## rock-salt strontium telluride
r2SCAN+rVV10 shifted to the HSE06 gap results
direct absorption at 589 nm: 0.00 per μm
efficiency of an ideal solar cell 0.5 μm thick by direct absorption: 1.8 %

## Cs2HgPo (space group Fm-3m)
r2SCAN shifted to the HSE06 gap + SOC results
direct absorption at 589 nm: 43 per μm
efficiency of an ideal solar cell 0.5 μm thick by direct absorption: 23.2 %

## LiNbRuSn (space group F-43m)
r2SCAN shifted to the HSE06 gap results
direct absorption at 589 nm: 73 per μm
efficiency of an ideal solar cell 0.5 μm thick by direct absorption: 13.5 %

## Cs2InCrCl6 (space group Fm-3m)
r2SCAN+U+rVV10 shifted to the HSE06 gap results
direct absorption at 589 nm: 38 per μm
efficiency of an ideal solar cell 0.5 μm thick by direct absorption: 27.8 %

## Fr2NaPbF6 (space group Fm-3m)
r2SCAN shifted to the HSE06 gap results
direct absorption at 589 nm: 0.00 per μm
efficiency of an ideal solar cell 0.5 μm thick by direct absorption: 6.0 %

## ordered AlSb0.25As0.75 (space group P-43m)
r2SCAN+rVV10 shifted to the HSE06 gap results
direct absorption at 589 nm: 0.69 per μm
efficiency of an ideal solar cell 0.5 μm thick by direct absorption: 17.4 %

## K2AgCuF6 (space group Fm-3m)
r2SCAN shifted to the HSE06 gap results
direct absorption at 589 nm: 71 per μm
efficiency of an ideal solar cell 0.5 μm thick by direct absorption: 32.7 %

## Fr2NaEuBr6 (space group Fm-3m)
r2SCAN+rVV10 shifted to the HSE06 gap results
direct absorption at 589 nm: 7.5 per μm
efficiency of an ideal solar cell 0.5 μm thick by direct absorption: 28.4 %